First-principles data

- Na6CoS4 (space group P63mc), at 300 K: DFT-r2SCAN frequency below which heat is carried (50%) 44 cm-1, frequency below which heat is carried (90%) 138 cm-1
- RuSi4P4 (space group P1), at 300 K: DFT-r2SCAN frequency below which heat is carried (50%) 94 cm-1, frequency below which heat is carried (90%) 179 cm-1
- scheelite-type calcium molybdenum oxide (space group I41/a), at 600 kelvin: DFT-r2SCAN frequency below which heat is carried (50%) 75 cm-1, frequency below which heat is carried (90%) 368 cm-1
- K2Cu3P4O12F4 (space group P21/c), at 300 kelvin: DFT-r2SCAN frequency below which heat is carried (50%) 36 cm-1, frequency below which heat is carried (90%) 216 cm-1
- ScGeNbO6 (space group P42nm), at 300 K: DFT-r2SCAN frequency below which heat is carried (50%) 93 cm-1, frequency below which heat is carried (90%) 241 cm-1
- BaGaSb (space group P3m1), at 300 kelvin: r²SCAN+rVV10 frequency below which heat is carried (50%) 54 cm-1, frequency below which heat is carried (90%) 90 cm-1
- A-type promethia, at 600 kelvin: DFT-r2SCAN frequency below which heat is carried (50%) 70 cm-1, frequency below which heat is carried (90%) 351 cm-1
- TaNSe (space group R-3m), at 300 K: r²SCAN+rVV10 frequency below which heat is carried (50%) 72 cm-1, frequency below which heat is carried (90%) 152 cm-1
- MnS2 (manganese disulphide) (space group P-3m1), at 300 kelvin: r²SCAN+rVV10 frequency below which heat is carried (50%) 105 cm-1, frequency below which heat is carried (90%) 172 cm-1
- LiB(OH)4 (lithium tetrahydroxyborate) (space group Pbca), at 300 kelvin: DFT-r2SCAN frequency below which heat is carried (50%) 57 cm-1, frequency below which heat is carried (90%) 159 cm-1
- NiGa2CrO6 (space group C2/c), at 600 kelvin: r²SCAN+U frequency below which heat is carried (50%) 71 cm-1, frequency below which heat is carried (90%) 187 cm-1
- Sc4C3 (space group I-43d), at 600 kelvin: DFT-r2SCAN frequency below which heat is carried (50%) 115 cm-1, frequency below which heat is carried (90%) 288 cm-1
- Al3CrS6 (space group R3), at 600 kelvin: DFT-r2SCAN frequency below which heat is carried (50%) 85 cm-1, frequency below which heat is carried (90%) 188 cm-1
- Ba2IrO5 (space group Pnma), at 300 K: DFT-r2SCAN frequency below which heat is carried (50%) 47 cm-1, frequency below which heat is carried (90%) 175 cm-1
- NiScGaO4 (space group Imma), at 300 kelvin: r²SCAN+U frequency below which heat is carried (50%) 75 cm-1, frequency below which heat is carried (90%) 178 cm-1
- Ba4Au2AsP (space group P2/m), at 300 kelvin: r²SCAN+rVV10 frequency below which heat is carried (50%) 31 cm-1, frequency below which heat is carried (90%) 73 cm-1
- NiSnF6 (space group R-3), at 600 K: r²SCAN+U frequency below which heat is carried (50%) 62 cm-1, frequency below which heat is carried (90%) 150 cm-1
- B1 strontium monoxide, at 600 kelvin: DFT-r2SCAN frequency below which heat is carried (50%) 59 cm-1, frequency below which heat is carried (90%) 171 cm-1
- Sm2NiMnO6 (space group P21/c), at 600 kelvin: r²SCAN+U frequency below which heat is carried (50%) 58 cm-1, frequency below which heat is carried (90%) 202 cm-1
- Mg2CoTa2O8 (space group C2/c), at 600 kelvin: r²SCAN+U frequency below which heat is carried (50%) 58 cm-1, frequency below which heat is carried (90%) 357 cm-1
- CuMg2O3 (space group C2/m), at 300 kelvin: DFT-r2SCAN frequency below which heat is carried (50%) 89 cm-1, frequency below which heat is carried (90%) 328 cm-1
- Na2BeSe2 (space group Ibam), at 300 kelvin: DFT-r2SCAN frequency below which heat is carried (50%) 46 cm-1, frequency below which heat is carried (90%) 146 cm-1
- Sc2CF2 (space group R-3m), at 600 kelvin: r²SCAN+rVV10 frequency below which heat is carried (50%) 116 cm-1, frequency below which heat is carried (90%) 247 cm-1
- PtGeSe4 (space group C2/m), at 600 K: r²SCAN+rVV10 frequency below which heat is carried (50%) 58 cm-1, frequency below which heat is carried (90%) 118 cm-1
- YSnF7 (space group P21/c), at 600 kelvin: DFT-r2SCAN frequency below which heat is carried (50%) 43 cm-1, frequency below which heat is carried (90%) 197 cm-1
- CdPtF6 (space group R-3), at 300 kelvin: DFT-r2SCAN frequency below which heat is carried (50%) 37 cm-1, frequency below which heat is carried (90%) 97 cm-1
- TaVO4 (space group I41md), at 600 K: r²SCAN+U frequency below which heat is carried (50%) 70 cm-1, frequency below which heat is carried (90%) 245 cm-1
- MgRuSbO6 (space group P42nm), at 300 kelvin: DFT-r2SCAN frequency below which heat is carried (50%) 80 cm-1, frequency below which heat is carried (90%) 170 cm-1
- Li3Ni2SbO6 (space group C2/m), at 300 kelvin: r²SCAN+U frequency below which heat is carried (50%) 75 cm-1, frequency below which heat is carried (90%) 240 cm-1
- Ca2TaMoO6 (space group P21/c), at 300 kelvin: r²SCAN+U frequency below which heat is carried (50%) 68 cm-1, frequency below which heat is carried (90%) 219 cm-1
- mullite-type BiMn2O5, at 300 kelvin: r²SCAN+U frequency below which heat is carried (50%) 52 cm-1, frequency below which heat is carried (90%) 255 cm-1
- ZnRuTeO6 (space group P42nm), at 600 kelvin: DFT-r2SCAN frequency below which heat is carried (50%) 81 cm-1, frequency below which heat is carried (90%) 208 cm-1